Calculated properties

formula & space group & case & method & mean width of the phonons, as a share of their frequency, in r2SCAN+U at 300 K [%] & share of the lattice thermal conductivity that is tunnelling between modes at 300 K by the Boltzmann equation in r2SCAN+U [%] \\
\hline
CsMn2FeO6 (cesium manganese iron oxide) & C2/m & temperature: 300 & Boltzmann equation in r2SCAN+U & 1.3 & 2.17 \\